Simulation summary

Crystal & Space group & Functional & Result \\
\hline
NiBi2 & C2/m & SG4 & average DOS within approximately ±0.2 eV of the Fermi level 0.450 states/eV per atom \\
CsCl-type TiRe & - & r²SCAN & computed VBM–CBM gap 0.00 eV \\